- Zr$_3$S$_2$Se$_4$ (P$\bar{3}$m1, #164), biaxially strained by +2% in the (0001) plane: r²SCAN+D3(BJ) relative change in the (0001) interplanar spacing -0.951 %
- BiTeF (P6$_3$mc, #186), biaxially strained by +1% in the (0001) plane: DFT (r2SCAN) relative change in the (0001) interplanar spacing -1.313 %